DFT results

Formula	Symmetry	Theory	Result
MgInCl3	Pnma	r2SCAN+rVV10	electric field gradient Vzz at Mg 0.37 ×10²¹ V/m²; electric field gradient asymmetry η at the magnesium nucleus 0.59; Mg quadrupolar coupling magnitude 1.76 MHz; frequency of the uppermost Mg NQR line 0.498 MHz; electric field gradient Vzz at In -2.80 ×10²¹ V/m²; electric field gradient asymmetry η at the indium nucleus 0.68
Rb2BiInTe4	I-42m	r2SCAN+rVV10	electric field gradient Vzz at Te -37.1 ×10²¹ V/m²; electric field gradient asymmetry η at the tellurium nucleus 0.10
CoSn4Bi	C2/c	r²SCAN	electric field gradient Vzz at Co 0.92 ×10²¹ V/m²; electric field gradient asymmetry η at the cobalt nucleus 0.51; Co quadrupolar coupling magnitude 9.34 MHz; frequency of the uppermost Co NQR line 1.95 MHz; electric field gradient Vzz at Bi 31.8 ×10²¹ V/m²; electric field gradient asymmetry η at the bismuth nucleus 0.40
MnIn2SnBr6	P2_1/c	r2SCAN+U+rVV10	electric field gradient Vzz at Mn -0.44 ×10²¹ V/m²; electric field gradient asymmetry η at the manganese nucleus 0.63; Mn quadrupolar coupling magnitude 3.54 MHz; frequency of the uppermost Mn NQR line 0.996 MHz; electric field gradient Vzz at In -1.48 ×10²¹ V/m²; electric field gradient asymmetry η at the indium nucleus 0.64